Calculated properties

| crystal | symmetry | case | functional | remark | result |
|---|---|---|---|---|---|
| MgSn2O5 | Cmcm | point defect Sb_Sn | r2SCAN with HSE06 band edges | further charges may be stable | N_unpaired (q = +1) 0.00; N_unpaired (q = 0) 1 |
| monoclinic BeP2(11-1)/cubic SrTe(100) | - | - | r2SCAN+rVV10 | - | W_sep 0.73 J/m²; d_min (film–substrate) 2.61 Å; interfacial dipole 1.31 eV |
| WSi2N4/Mo0.25W0.75Se2 bilayer | - | - | r2SCAN+rVV10 | - | binding energy E_b 19.29 meV/Å²; d_interlayer 3.38 Å; interfacial dipole -0.137 eV |
| SrRh6As4 | P-6m2 | - | r²SCAN | - | superconducting energy gap 0.093 meV; London penetration depth λ_L 76 nm; ξ 550 nm; Sommerfeld constant γ including the electron-phonon factor (1 + λ) 17 mJ/(K² mol of formula units); N_↑(E_F) + N_↓(E_F) 0.46 per eV per atom; unscreened plasma energy ħω_pl 3.1 eV |
| RbYbBr3 | Pnma | - | r2SCAN+rVV10 | - | rubidium electric field gradient (V_zz) -1.25 ×10²¹ V/m²; Rb-site field-gradient asymmetry parameter 0.62; Rb quadrupolar coupling magnitude 4.03 MHz; max. NQR freq. (Rb) 2.14 MHz; ytterbium electric field gradient (V_zz) 1.44 ×10²¹ V/m²; Yb-site field-gradient asymmetry parameter 0.80 |
| Ag3SbS4 | I-42m | p-type conduction | HSE06 + spin-orbit coupling | - | Seebeck coefficient (1e+18 cm⁻³ doping, 900 K) 757 μV/K; Seebeck coefficient (1e+19 cm⁻³ doping, 900 K) 576 μV/K; Seebeck coefficient (1e+20 cm⁻³ doping, 900 K) 378 μV/K; Seebeck coefficient (1e+21 cm⁻³ doping, 900 K) 189 μV/K |
| Sb4S5Cl2 | Pnma | - | r2SCAN+rVV10 shifted to the HSE06 gap | - | calculated onset energy in excess of the band gap E_g 0.41 eV; direct optical absorption onset E_onset at 10 μm⁻¹ 3.23 eV; direct absorption coefficient at 589 nm 0.00 per μm; ideal solar cell efficiency η (thickness L = 0.5 μm, direct absorption) 7.3 % |
| Sc2AsSe | P63/mmc | - | r²SCAN | - | calculated bandgap 0.00 eV |
| AgCuAl2S4 | I-42m | point defect N_S | r2SCAN with HSE06 band edges | further charges may be stable | (0/-) thermodynamic transition level above the valence band edge 0.89 eV; (0/-) thermodynamic transition level below the conduction band edge 1.69 eV |
| C15H9BrCrO3 | P-1 | - | r2SCAN + spin-orbit coupling | - | r2SCAN band gap with spin-orbit coupling 2.90 eV |
| ZrGe2O6 | P-31m | - | r²SCAN | - | in-plane electron effective mass m*_ab 0.97 m₀; m_e* along c 1.3 m₀ |
| C32H28Co3N6O10 | P-1 | - | r2SCAN+rVV10 | - | shortest H–O distance 0.97 Å; shortest N–H distance 1.03 Å; shortest H–C distance 1.08 Å; shortest C–O distance 1.24 Å; shortest N–C distance 1.33 Å; C–C nearest-neighbor distance 1.38 Å |
| amorphous Al72Zr17Si11 oxide | - | - | r²SCAN | a learned potential made the glass | zero-frequency dielectric constant 9.904 |
| NaLaGa4S8 | Fddd | S vacancy, site 32h at 0.0 0.0 0.58 | DD-RSH-CAM | further charges may be stable | (2+/0) thermodynamic transition level above the valence band edge 2.21 eV; (2+/0) thermodynamic transition level below the conduction band edge 1.62 eV; (0/-) thermodynamic transition level above the valence band edge 3.49 eV; (0/-) thermodynamic transition level below the conduction band edge 0.34 eV; (-/2-) thermodynamic transition level above the valence band edge 3.51 eV; (-/2-) thermodynamic transition level below the conduction band edge 0.33 eV |
| MgNiGe2O6 | C2/c | - | r2SCAN+U | - | phonon contribution to the Helmholtz free energy (T = 50 K) 75 meV per atom; phonon contribution to the Helmholtz free energy (T = 100 K) 73 meV per atom; phonon contribution to the Helmholtz free energy (T = 200 K) 66 meV per atom; phonon contribution to the Helmholtz free energy (T = 298 K) 51 meV per atom; phonon contribution to the Helmholtz free energy (T = 600 K) -28 meV per atom; phonon contribution to the Helmholtz free energy (T = 1000 K) -187 meV per atom |
| Li5FeSi2O8 | C2 | - | r2SCAN+U | - | E_above_hull 24 meV per atom; crystallographic density D_x 2.73 g/cm³ |
| La6Au5Sn | Cmmm | - | r²SCAN | - | PDOS(E_F) of lanthanum 5d orbitals per eV per atom of La 0.97; PDOS(E_F) of lanthanum 4f orbitals per eV per atom of La 0.11; PDOS(E_F) of gold 5d orbitals per eV per atom of Au 0.069; PDOS(E_F) of tin 5s orbitals per eV per atom of Sn 0.027; PDOS(E_F) of tin 5p orbitals per eV per atom of Sn 0.22 |
| Sr2AlSbO6 (3 1 1) surface | Fm-3m | top layer a half-occupied layer of Sb, then SrO3, from the bulk band edges | r²SCAN | - | surface electron affinity χ 2.27 eV |
| Sr2AgZn4In3 | P-4m2 | - | r²SCAN | - | crystallographic density D_x 6.33 g/cm³ |
| Ge5SeS4 | C2/m | electrons | HSE06 + spin-orbit coupling | - | Seebeck coefficient (1e+18 cm⁻³ doping, 300 K) -318 μV/K; Seebeck coefficient (1e+19 cm⁻³ doping, 300 K) -186 μV/K; Seebeck coefficient (1e+20 cm⁻³ doping, 300 K) -84 μV/K; Seebeck coefficient (1e+21 cm⁻³ doping, 300 K) -30 μV/K |
| GaTeCl | Pnnm | Ga vacancy | r2SCAN+rVV10 with HSE06 band edges | further charges may be stable | zero-phonon line (ZPL) for electron capture at q = 0 1.75 eV; relaxation energy for electron capture in charge state 0 0.29 eV; average phonon energy for electron capture in charge state 0 24 meV; PL band maximum ħω_max for radiative capture of a CBM electron in charge state 0 1.47 eV |
| Mg3Nb2O8 | Cmce | at 300 K | r²SCAN | - | frequency at 50% cumulative lattice thermal conductivity for 100 nm grains 93 cm-1; frequency at 90% cumulative lattice thermal conductivity for 100 nm grains 243 cm-1 |
| Y4SbSe3 | I4/mmm | wavelength: 633, thickness: 10 | PBEsol, for the best-conducting or the mean polarisation | - | lowest plasmon energy ħω_p (highest-conductivity or averaged polarization) 1.81 eV |
| Ca4CuZn | P4/mmm | - | optB88-vdW | - | volume per atom 29.1 Å³/atom |
| Cs2Rb3PuO6 | C2/m | - | r²SCAN | - | E_above_hull 13 meV per atom; atomization energy per atom 4.03 eV/atom; crystallographic density D_x 5.42 g/cm³; spin-orbit-corrected formation energy per atom -2.091 eV/atom |
| KTaO3/AgTa0.75Nb0.25O3 on a (001) AgTa0.75Nb0.25O3 substrate | - | - | a dielectric-dependent hybrid + spin-orbit coupling | - | valence band lineup (first layer measured from the second layer) -0.752 eV; calculated bandgap of the first layer 3.831 eV; calculated bandgap of the second layer 2.903 eV |
| Mn3Sn(PO4)4 | Pm | - | r2SCAN+U | - | single-crystal elastic constant C46 1.6 GPa |
| Sc4RuInGa2 | R-3m | point defect Zr_Sc (14-fold site), on 1 of 16 sublattice sites | r²SCAN | - | density of states within about 0.4 eV of the Fermi energy 0.434 states/eV per atom |
| Mg3BiSb | P3m1 | - | r2SCAN+rVV10 | without spin-orbit coupling | calculated bandgap 0.43 eV |
| Mo2GeC | P63/mmc | - | r²SCAN | - | absorption cross section per unit volume of a small sphere in water from 400 to 700 nm 16 μm²/μm³; absorption cross section per unit volume of a small sphere in water from 700 to 1350 nm 4.5 μm²/μm³ |
| D8m W5Si3(100)/cubic TiW(100) [bcc (100)] | - | - | r2SCAN+rVV10 | - | W_sep 4.18 J/m²; d_min (film–substrate) 2.43 Å; interfacial contact potential 0.55 eV |
| Sn(100) bonded to CaSnO3(001) | - | - | r2SCAN+rVV10 with HSE06 band edges | - | barrier height Φ_Bn 0.74 eV |